Simulation summary

When orthorhombic CaCo₂O₄ (Pnma) is calculated with an optimally tuned hybrid, the computed Eg is 1.67 eV.